Computed values

strontium gallium protactinium oxide Sr2GaPaO6 (P21/c, No. 14)
functional: DFT-r2SCAN
energy offset between the first and second valence bands: 0.00 eV

C12H8Cl2N2Pb (C2/c, No. 15)
functional: r2SCAN+rVV10
energy offset between the first and second valence bands: 0.00 eV

TaAsPCl13 (Cmc21)
functional: r2SCAN+rVV10
energy offset between the first and second valence bands: 0.00 eV

lithium mercury iodide Li6HgI8 (Fm-3m, No. 225)
functional: r2SCAN+rVV10
energy offset between the first and second valence bands: 0.00 eV

Cs2ZrSb2 (Ibam)
functional: r2SCAN+rVV10
energy offset between the first and second valence bands: 0.66 eV

BaIn2HfF8 (P2/m)
functional: DFT-r2SCAN
energy offset between the first and second valence bands: 0.69 eV

ordered Sr0.8Ca0.2S (I4/mmm, No. 139)
functional: r2SCAN+rVV10
energy offset between the first and second valence bands: 0.00 eV

C10H11ClO4S (P21, No. 4)
functional: r2SCAN+rVV10
energy offset between the first and second valence bands: 0.00 eV

C12H10N10Zn (P-1, No. 2)
functional: r2SCAN+rVV10
energy offset between the first and second valence bands: 0.00 eV

HgCs2Sb4S8 (P-1, No. 2)
functional: r2SCAN+rVV10
energy offset between the first and second valence bands: 0.00 eV

Sc2Se3O12 (P21/c, No. 14)
functional: DFT-r2SCAN
energy offset between the first and second valence bands: 0.00 eV

hafnium tin sulfide HfSnS3 (Pnma, No. 62)
functional: r2SCAN+rVV10
energy offset between the first and second valence bands: 0.15 eV

C4H10BrNO (P21/c, No. 14)
functional: r2SCAN+rVV10
energy offset between the first and second valence bands: 0.00 eV

barium scandium indium selenide Ba2ScInSe5 (Cmc21, No. 36)
functional: r2SCAN+rVV10
energy offset between the first and second valence bands: 0.03 eV

gallium vanadium oxide Ga3VO7 (R3m, No. 160)
functional: DFT-r2SCAN
energy offset between the first and second valence bands: 0.08 eV

MgP8N14 (Cmcm, No. 63)
functional: DFT-r2SCAN
energy offset between the first and second valence bands: 0.00 eV